Simulation summary

MoTe2/ZrSeS van der Waals heterostructure by r2SCAN+rVV10 -> interlayer binding energy 15.7 meV/Å^2, vertical distance between the layers 3.55 Å, interface dipole barrier -0.194 eV